Calculated properties

r2SCAN meta-GGA gives AgIr$_{3}$Ca$_{2}$Ge$_{4}$ (space group P-4m2) a d$_{NN}$(Ir–Ge) of 2.42 Å, a d$_{NN}$(Ag–Ge) of 2.55 Å and a d$_{NN}$(Ca–Ir) of 3.25 Å.
r2SCAN meta-GGA predicts that ThSiH (space group Cmcm) has a thorium electric field gradient (V$_{zz}$) of 6.60 ×10²¹ V/m², a η$_{Q}$(Th) of 0.02, a Th NQCC (absolute value) of 496 MHz, a highest-frequency Th NQR line of 149 MHz, a silicon electric field gradient (V$_{zz}$) of -2.90 ×10²¹ V/m² and a η$_{Q}$(Si) of 0.65.
r2SCAN meta-GGA gives Hg$_{3}$Zr(1 1 1) (space group Pm-3m) an adsorption energy of intact H$_{2}$O (r²SCAN) of -0.96 eV.
r²SCAN+rVV10 with HSE06 band edges gives the MoS$_{2}$(0001) (P6$_{3}$/mmc)/MnO$_{2}$(110) (P4$_{2}$/mnm) heterojunction a valence band discontinuity ΔE$_{v}$ (positive if higher in MoS$_{2}$) of 1.11 eV and a conduction band discontinuity ΔE$_{c}$ (positive if higher in MoS$_{2}$) of 0.779 eV.